Computed values

Task: estimate the rev-vdW-DF2 result for HI<sub>2</sub>La (P6<sub>3</sub>/mmc, #194).
Answer: cell volume 236.5 Å³ and number of atoms in the cell 8

Q: What does WC give for Ba<sub>2</sub>GeMg<sub>2</sub>Si (Pmc2<sub>1</sub>, #26)?
A: The unit-cell volume (12 atoms) is 329.4 Å³.

Q: What does PBEsol give for Mg<sub>6</sub>O<sub>2</sub>RuS<sub>6</sub> (I4/mmm, #139)?
A: The cell volume V (30 atoms) is 497.9 Å³.

Task: estimate the r2SCAN+rVV10 result for Ba<sub>3</sub>Cu<sub>2</sub>O<sub>5</sub> (Immm, #71).
Answer: cell volume V 320.2 Å³ and number of atoms in the cell 20

Q: What does r2SCAN give for Ca<sub>2</sub>InPd<sub>2</sub> (C2/c, #15)?
A: The cell volume (20 atoms) is 458.7 Å³.

Q: What does r2SCAN give for MgZnO2 (Cm)?
A: The unit cell volume is 283.7 Å³ and the number of formula units Z is 6.

Q: What does PBEsol give for FePt<sub>3</sub> (R-3m, #166)?
A: The volume of the unit cell (hexagonal axes) is 171.7 Å³ and the number of atoms in the cell is 12.

Task: estimate the HSE06 result for ordered Ta<sub>0.5</sub>Nb<sub>0.5</sub>Sb (Pmm2, #25).
Answer: unit-cell volume 166.5 Å³ and number of atoms in the cell 8